Calculated properties

| compound | space group | theory | remark | result |
|---|---|---|---|---|
| Cd5ZnO6 | C2/m | r²SCAN | may be too low, without LO-TO splitting | highest phonon frequency 500 cm-1 |
| MgMn2GaO6 | P1 | r²SCAN+U | may be too low, without LO-TO splitting | highest phonon frequency 676 cm-1 |
| Ca4Si2O7F2 | P21/c | r²SCAN | - | highest phonon frequency 1075 cm-1; highest longitudinal phonon frequency at gamma 1075 cm-1; mean phonon frequency 392 cm-1; Debye temperature of the mean phonon frequency 753 K; widest phonon gap 189 cm-1; zero point energy 73.0 meV/atom |
| monoclinic TiPb₃O₅ | P2₁, #4 | r²SCAN | - | highest phonon frequency 777 cm-1; highest longitudinal phonon frequency at gamma 777 cm-1; mean phonon frequency 269 cm-1; Debye temperature of the mean phonon frequency 517 K; widest phonon gap 91 cm-1; zero point energy 50.1 meV/atom |
| delta-aluminum hydroxide | - | r²SCAN | - | highest phonon frequency 3614 cm-1; highest longitudinal phonon frequency at gamma 3614 cm-1; mean phonon frequency 1014 cm-1; Debye temperature of the mean phonon frequency 1946 K; widest phonon gap 1909 cm-1; zero point energy 188.6 meV/atom |
| tetragonal IrSnCrO₆ | P4₂nm, #102 | r²SCAN+U | may be too low, without LO-TO splitting | highest phonon frequency 772 cm-1 |
| LaSnF7 | P21/c | r²SCAN | - | highest phonon frequency 632 cm-1; mean phonon frequency 257 cm-1; Debye temperature of the mean phonon frequency 494 K; widest phonon gap 40 cm-1; zero point energy 47.8 meV/atom; isochoric specific heat at 298 K 0.491 J/(g K) |
| hexagonal Al₉Fe₂Ba | P6/mmm, #191 | r²SCAN | - | highest phonon frequency 463 cm-1; mean phonon frequency 233 cm-1; Debye temperature of the mean phonon frequency 446 K; widest phonon gap 79 cm-1; zero point energy 43.3 meV/atom; isochoric specific heat at 298 K 0.542 J/(g K) |
| orthorhombic AuLaOSe | Cmme, #67 | r²SCAN | - | highest phonon frequency 514 cm-1; highest longitudinal phonon frequency at gamma 514 cm-1; mean phonon frequency 175 cm-1; Debye temperature of the mean phonon frequency 335 K; widest phonon gap 17 cm-1; zero point energy 32.5 meV/atom |
| monoclinic Ga₂CaBa₂As₄ | C2/m, #12 | r²SCAN+rVV10 | may be too low, without LO-TO splitting | highest phonon frequency 274 cm-1 |
| epsilon-Fe2N | P-31m | r²SCAN | - | highest phonon frequency 612 cm-1; mean phonon frequency 290 cm-1; Debye temperature of the mean phonon frequency 555 K; widest phonon gap 83 cm-1; zero point energy 53.8 meV/atom; isochoric specific heat at 298 K 0.495 J/(g K) |
| ZnSiP | Cm | r²SCAN+rVV10 | may be too low, without LO-TO splitting | highest phonon frequency 491 cm-1 |
| trigonal HgAs₂O₆ | P-31m, #162 | r²SCAN | - | highest phonon frequency 771 cm-1; highest longitudinal phonon frequency at gamma 751 cm-1; mean phonon frequency 412 cm-1; Debye temperature of the mean phonon frequency 791 K; widest phonon gap 32 cm-1; zero point energy 76.7 meV/atom |
| SrMn2AsP | I4mm | r²SCAN | - | highest phonon frequency 313 cm-1; highest longitudinal phonon frequency at gamma 313 cm-1; mean phonon frequency 169 cm-1; Debye temperature of the mean phonon frequency 325 K; widest phonon gap 20 cm-1; zero point energy 31.5 meV/atom |
| monoclinic VNbMnO₆ | Cm, #8 | r²SCAN+U | - | highest phonon frequency 906 cm-1; highest longitudinal phonon frequency at gamma 906 cm-1; mean phonon frequency 376 cm-1; Debye temperature of the mean phonon frequency 721 K; widest phonon gap 16 cm-1; zero point energy 69.9 meV/atom |
| Na4La3CeS8 | R-3m | r²SCAN+rVV10 | - | highest phonon frequency 300 cm-1; highest longitudinal phonon frequency at gamma 300 cm-1; mean phonon frequency 166 cm-1; Debye temperature of the mean phonon frequency 319 K; widest phonon gap 0 cm-1; zero point energy 30.9 meV/atom |
| monoclinic CrMnF₅ | C2/c, #15 | r²SCAN+U | - | highest phonon frequency 691 cm-1; highest longitudinal phonon frequency at gamma 691 cm-1; mean phonon frequency 286 cm-1; Debye temperature of the mean phonon frequency 549 K; widest phonon gap 0 cm-1; zero point energy 53.2 meV/atom |
| Ca3Bi2O7 | Cmc21 | r²SCAN | has imaginary modes; may be too low, without LO-TO splitting | highest phonon frequency 513 cm-1 |
| triclinic C₃BiH₉ | P-1, #2 | r²SCAN+rVV10 | - | highest phonon frequency 3147 cm-1; mean phonon frequency 1210 cm-1; Debye temperature of the mean phonon frequency 2320 K; widest phonon gap 1562 cm-1; zero point energy 224.9 meV/atom; isochoric specific heat at 298 K 0.543 J/(g K) |
| tetragonal CaSrSb | I4/mmm, #139 | r²SCAN+rVV10 | - | highest phonon frequency 235 cm-1; highest longitudinal phonon frequency at gamma 221 cm-1; mean phonon frequency 116 cm-1; Debye temperature of the mean phonon frequency 222 K; widest phonon gap 0 cm-1; zero point energy 21.5 meV/atom |
| γ-manganese oxyhydroxide | P2₁/c, #14 | r²SCAN+U | - | highest phonon frequency 3017 cm-1; highest longitudinal phonon frequency at gamma 3017 cm-1; mean phonon frequency 697 cm-1; Debye temperature of the mean phonon frequency 1336 K; widest phonon gap 1550 cm-1; zero point energy 129.5 meV/atom |
| monoclinic SnGeTe₂ | Pm, #6 | r²SCAN+rVV10 | may be too low, without LO-TO splitting | highest phonon frequency 164 cm-1 |
| orthorhombic indium oxyhydroxide | Pmn2₁, #31 | r²SCAN | - | highest phonon frequency 2818 cm-1; highest longitudinal phonon frequency at gamma 2818 cm-1; mean phonon frequency 664 cm-1; Debye temperature of the mean phonon frequency 1275 K; widest phonon gap 1334 cm-1; zero point energy 123.6 meV/atom |
| NaHoS2 | R-3m | r²SCAN | - | highest phonon frequency 313 cm-1; highest longitudinal phonon frequency at gamma 313 cm-1; mean phonon frequency 180 cm-1; Debye temperature of the mean phonon frequency 346 K; widest phonon gap 0 cm-1; zero point energy 33.5 meV/atom |